Simulation summary

Tl₂Cu₂CaBa₂O₈ (I4/mmm, no. 139), +2.4% uniaxial strain along [100], other dimensions held; WC; density of states within about 0.4 eV of the Fermi level 0.161 states/eV per atom
Cu₂LiF₄ (Fd-3m, no. 227), on the lattice of LiAg2F4; r2SCAN; density of states within about 0.4 eV of the Fermi level 0.743 states/eV per atom; spin polarisation near the Fermi level -99.78 %; largest spin moment on one atom 0.438 μB
Ta₄TiHf₃Ge₄ (I4mm, no. 107); r2SCAN+SOC; density of states within about 0.4 eV of the Fermi level 0.420 states/eV per atom; energy of mixing from HfTaGe and TiTaGe in the P4/nmm structure 8.302 meV/atom
W₂NbTaSi₄C₈ (Cm, no. 8); LDA; density of states within about 0.4 eV of the Fermi level 0.347 states/eV per atom
Mg7In4Sn (P-3m1), neutral In vacancy (site 1 of 2), 48-atom cell; HSE06; density of states within about 0.4 eV of the Fermi level 0.320 states/eV per atom
Nb2SeS (Cm), -2% biaxial strain in the (001) plane; PBEsol; density of states within about 0.4 eV of the Fermi level 0.617 states/eV per atom; energy relative to the unstrained cell 14.52 meV/atom; mean in-plane stress, positive in tension -6.905 GPa
WScMg₂S₆ (R3, no. 146); WC; density of states within about 0.4 eV of the Fermi level 0.418 states/eV per atom
Ba5TaN4F2 (Cm), S substituting for N (4-fold site), 1 in 12; HSE06 (remark: doubtful: the cell isn't fully relaxed); density of states within about 0.4 eV of the Fermi level 0.180 states/eV per atom
Ag₅IrCa₆ (C2/m, no. 12), Cd incorporated on the Ag sublattice (Cd_Ag) (next to 8 Ca), 1 in 15; mBEEF; density of states within about 0.4 eV of the Fermi level 0.580 states/eV per atom
ordered W₀.₆Mo₀.₄Si₂ (I4/mmm, no. 139), As incorporated on the Si sublattice (As_Si) (site 3 of 5), 10% As; LDA (VWN); density of states within about 0.4 eV of the Fermi level 0.203 states/eV per atom
Al₃Ni₂Co₆Rh (Fmmm, no. 69); r2SCAN; density of states within about 0.4 eV of the Fermi level 0.765 states/eV per atom; spin polarisation near the Fermi level -56.31 %; largest spin moment on one atom 1.908 μB
Zr2Ti2Se7S (Cm); rVV10; density of states within about 0.4 eV of the Fermi level 0.282 states/eV per atom; highest zone-centre vibration of the computed cell 299.4 cm⁻¹
MoN (P3m1), W substituting for Mo, 1 in 18; PBEsol; density of states within about 0.4 eV of the Fermi level 0.543 states/eV per atom
Pt₂Co₂Ir (P4/n, no. 85); r2SCAN; density of states within about 0.4 eV of the Fermi level 0.955 states/eV per atom; spin polarisation near the Fermi level -36.73 %; largest spin moment on one atom 2.116 μB
ordered Zr₀.₅Ti₀.₅Au₃ (C2/m, no. 12), Nb incorporated on the Zr sublattice (Nb_Zr), 1 in 4; r2SCAN+SOC; density of states within about 0.4 eV of the Fermi level 0.576 states/eV per atom
CoTa₂ (I4/mcm, no. 140), Cd incorporated on the Co sublattice (Cd_Co), 1 in 8; r2SCAN; density of states within about 0.4 eV of the Fermi level 0.870 states/eV per atom
HfCo2Ga (Fm-3m); PBEsol; density of states within about 0.4 eV of the Fermi level 0.564 states/eV per atom; spin polarisation near the Fermi level 28.70 %; largest spin moment on one atom 0.536 μB; magnetocrystalline anisotropy (positive for an easy axis) 0.000 meV/atom; magnetocrystalline anisotropy per volume (positive for an easy axis) 0.000 MJ/m³; orbital moment of the most magnetic element 0.022 μB
RhTi₂ (I4/mmm, no. 139), Sr incorporated on the Rh sublattice (Sr_Rh), 1 in 9; r2SCAN; density of states within about 0.4 eV of the Fermi level 0.784 states/eV per atom
Zn₃AuSc₄ (P4/mmm, no. 123), Li incorporated on the Zn sublattice (Li_Zn) (site 3 of 3), 1 in 12; HSE06; density of states within about 0.4 eV of the Fermi level 0.452 states/eV per atom
Ti2Ta2Ge3Si5 (C2); HSE06; density of states within about 0.4 eV of the Fermi level 0.248 states/eV per atom
ScHfPt (Pnma), Fe substituting for Pt, 1 in 8; r2SCAN+rVV10; density of states within about 0.4 eV of the Fermi level 0.702 states/eV per atom
Nb₂Ba₃LiO₉ (P-3m1, no. 164); HSE06; density of states within about 0.4 eV of the Fermi level 0.509 states/eV per atom
Sn₃CuPd₄Sr₂ (P-4m2, no. 115); r2SCAN; density of states within about 0.4 eV of the Fermi level 0.491 states/eV per atom
HfScSb (P4/nmm, no. 129), Ge incorporated on the Sb sublattice (Ge_Sb), 1 in 8; vdW-DF-C09; density of states within about 0.4 eV of the Fermi level 0.795 states/eV per atom
ZnWNb₆ (I4/mmm, no. 139), Ga incorporated on the Zn sublattice (Ga_Zn), 1 in 4; HISS; density of states within about 0.4 eV of the Fermi level 0.803 states/eV per atom
A15 W₃Si (Pm-3n, no. 223); AM05; density of states within about 0.4 eV of the Fermi level 0.410 states/eV per atom
MnNi3Zn2 (P-3m1), Al substituting for Ni (next to 1 Mn and 7 Zn), 1 in 18; PBEsol; density of states within about 0.4 eV of the Fermi level 0.566 states/eV per atom; spin polarisation near the Fermi level -14.94 %; largest spin moment on one atom 3.278 μB
Cu₄RhMg₅ (P4/mmm, no. 123); vdW-DF2; density of states within about 0.4 eV of the Fermi level 0.319 states/eV per atom
Ag₃Pt₂ (R-3m, no. 166), Cu incorporated on the Ag sublattice (Cu_Ag) (next to 6 Ag and 6 Pt), 1 in 21; PBEsol; density of states within about 0.4 eV of the Fermi level 0.396 states/eV per atom
Ni₂Ge₂TeSe (P2₁, no. 4), on the lattice of Pt2Ge2TeSe; LDA; density of states within about 0.4 eV of the Fermi level 0.465 states/eV per atom
InTi₂HfC (P4/mmm, no. 123); vdW-DF2; density of states within about 0.4 eV of the Fermi level 0.827 states/eV per atom
Hf3ZrBi2P2 (P3m1), Sc substituting for Zr, 1 in 4; HSE06; density of states within about 0.4 eV of the Fermi level 0.287 states/eV per atom